BaSe<sub>2</sub>S in P-42<sub>1</sub>m / r2SCAN+rVV10 / heat of formation: -1.24 eV per atom
CaTiF<sub>6</sub> in Fm-3m / r2SCAN / heat of formation: -3.91 eV per atom
Mg<sub>2</sub>TiCuZn<sub>2</sub>CdSi<sub>2</sub> in Amm2 / PBEsol / heat of formation: -0.17 eV per atom
In<sub>3</sub>Sn in P4/mmm / r2SCAN / heat of formation: 0.06 eV per atom
TmAuAl in Pnma / r2SCAN / heat of formation: -0.89 eV per atom
Mg<sub>6</sub>Zn<sub>6</sub>In in Immm / r2SCAN / heat of formation: -0.05 eV per atom
CsNa<sub>2</sub>CuO<sub>2</sub> in I4/mmm / r2SCAN / heat of formation: -1.21 eV per atom
KNaSn2O3 in P213 / r2SCAN+rVV10 / heat of formation: -1.58 eV per atom
ScNb2O6 in P21/c / r2SCAN / heat of formation: -3.14 eV per atom
Sc<sub>2</sub>Au<sub>3</sub>Zn in P-3m1 / SG4 / heat of formation: -0.67 eV per atom
Mg<sub>5</sub>Cu in C2/m / r2SCAN / heat of formation: 0.01 eV per atom
NiFe<sub>2</sub>SiO<sub>6</sub> in Cmme / r2SCAN+U / heat of formation: -1.89 eV per atom
Cs<sub>3</sub>InBr<sub>4</sub> in I4/mmm / PBEsol / heat of formation: -1.58 eV per atom
Tc<sub>2</sub>Br<sub>8</sub>F in P-1 / r2SCAN+rVV10 / heat of formation: -0.67 eV per atom
In<sub>2</sub>Sn<sub>3</sub>Cl<sub>8</sub> in C2/m / r2SCAN+rVV10 / heat of formation: -1.07 eV per atom
Zr<sub>3</sub>TaGa<sub>2</sub> in Fmm2 / r2SCAN / heat of formation: -0.46 eV per atom
YCu3Sb3 in Pmn21 / r2SCAN+rVV10 / heat of formation: -0.39 eV per atom
ZrNiPdGa in F-43m / r2SCAN / heat of formation: -0.60 eV per atom
Ca<sub>2</sub>Pb<sub>4</sub>Se<sub>3</sub>S<sub>3</sub> in Pmmm / LDA (remark: doubtful: it includes the strain energy of another functional's geometry) / heat of formation: -1.07 eV per atom
La<sub>6</sub>ZnAl<sub>5</sub> in Cmmm / r2SCAN / heat of formation: -0.37 eV per atom
WNbRuNi in Pmmm / PET-OMat-S (machine-learned potential) / heat of formation: -0.05 eV per atom
W<sub>2</sub>Ti<sub>2</sub>GeSi<sub>7</sub> in P4mm / r2SCAN / heat of formation: -0.29 eV per atom
ZrIr2In in P4/mmm / LDA / heat of formation: -0.57 eV per atom
Hf<sub>2</sub>NbSe<sub>6</sub> in R-3 / LDA / heat of formation: -1.14 eV per atom
GeSSe in Ima2 / r2SCAN+rVV10 / heat of formation: -0.34 eV per atom
Sr<sub>2</sub>RhO<sub>3</sub> in Immm / r2SCAN / heat of formation: -2.29 eV per atom
Mg<sub>3</sub>ZnO<sub>4</sub> in P-6m2 / SevenNet-l3i5 (machine-learned potential) / heat of formation: -2.34 eV per atom
CoNi<sub>2</sub>Cu in R3m / r2SCAN / heat of formation: 0.03 eV per atom
InGaS<sub>2</sub> in Pmn2<sub>1</sub> / PBEsol (remark: doubtful: it relaxed to a cell whose proportions differ from the given one's by over 8%) / heat of formation: -0.57 eV per atom
VRh<sub>2</sub>Ir in Cmcm / r2SCAN / heat of formation: -0.47 eV per atom
CrCu<sub>3</sub> in Pm-3m / rVV10 (remark: not the ground state) / heat of formation: 0.27 eV per atom
MgIrSn in F-43m / r2SCAN / heat of formation: -0.40 eV per atom